Simulation summary

| Crystal | Symmetry | Case | Functional | Remark | Result | observed |
|---|---|---|---|---|---|---|
| TaV₂CrN₄ | R3m, rhombohedral | on the lattice of TaNb2CrN4 | r²SCAN | - | net magnetic moment μ 0.80 Bohr magnetons per atom | - |
| Cu₁₄AuGa | Amm2, orthorhombic | - | r²SCAN | - | ΔHf -0.01 eV atom⁻¹ | - |
| amorphous Sn71Al29 oxide | - | - | r2SCAN+rVV10 | a learned potential made the glass; this method failed its lab check; its conductivities tend to be low | diffuson thermal conductivity (Allen-Feldman) at 300 K 0.828 W/(m K); thermal diffusivity α at 300 K 0.335 mm²/s | - |
| BaAu2SnSe4 | I222 | - | PBEsol | - | atomic volume 28.1 Å³ per atom | - |
| YScPTe | R3m, rhombohedral | - | r²SCAN | - | electronic density of states at the Fermi level N(EF) 0.52 per eV per atom | - |
| ScNpTiO6 | P42nm | - | r²SCAN | - | cohesive energy (E_coh) 6.77 eV atom⁻¹; D_calc 6.33 g/cc; formation enthalpy with spin-orbit coupling -3.435 eV atom⁻¹ | - |
| Mg3Co8InB8 | P-1 | - | r²SCAN | - | net magnetic moment μ 0.00 Bohr magnetons per atom | - |
| Ca₂Ni₂O₅ | Pbam, orthorhombic | - | r2SCAN+U | - | Ni NQCC (absolute value) 10.1 MHz; highest ν_NQR(Ni) 5.03 MHz | - |
| A15 Nb₃Al | Pm-3n, cubic | (111)-oriented surface, half a layer of Al termination above 3 Nb | r²SCAN | - | surface energy 2.16 J/m2 | - |
| RbCeNiF₆ | P-31c, trigonal | - | r2SCAN+U | - | energy above the convex hull 132 meV atom⁻¹; D_calc 3.84 g/cc | - |
| CdMg₂SO₂ | Cm, monoclinic | - | MACE-MPA-0 (machine-learned potential) | - | shear modulus (VRH average) 23.92 GPa; Young's modulus (Voigt–Reuss–Hill average) 64.78 GPa; highest phonon frequency at q = 0 for the cell used in the calculation 513.9 cm⁻¹; formation energy referenced to the P3m1 phases of CdMg₂O₃ and CdMg₂S₃ 70.06 meV atom⁻¹; VRH Poisson's ratio 0.354; longitudinal sound speed in the polycrystalline material 5.308 km/s | - |
| CaCoGa₄ | Pmma, orthorhombic | - | r²SCAN | metallic, and in good metals electrons carry most of the heat | bulk modulus divided by modulus of rigidity 1.54; longitudinal acoustic velocity 4.92 km/s; S-wave velocity VS 2.90 km/s; Debye velocity 3.21 km/s; θ_Debye 372 K; κ_min 0.90 W/(m K) | - |
| C10H9ClN4OS | P-1 | - | r2SCAN+rVV10 | - | S NQCC (absolute value) 34.7 MHz; highest ν_NQR(S) 19.1 MHz; EFG Vzz (Cl) 34.4 ×10²¹ V/m²; electric field gradient asymmetry η at the chlorine nucleus 0.10; Cl NQCC (absolute value) 67.9 MHz; highest ν_NQR(Cl) 34.0 MHz | - |
| 1T-PtS₂ | - | - | r2SCAN+rVV10 | - | SOC-corrected cohesive energy 4.34 eV atom⁻¹ | cohesive energy 4.25 eV per atom (heats of formation) |
| Zr₃GeO₈ | I-42m, tetragonal | - | r2SCAN with the gap of HSE06, with independent particles | - | largest principal value of the long-wavelength refractive index n∞ 2.11; single-oscillator energy E0 10.0 eV | - |
| Ba₃Mg₉Zn₂ | Immm, orthorhombic | - | r²SCAN | - | avg. Bader charge (Ba) 1.07 e; avg. Bader charge (Mg) 0.27 e; avg. Bader charge (Zn) -2.82 e | - |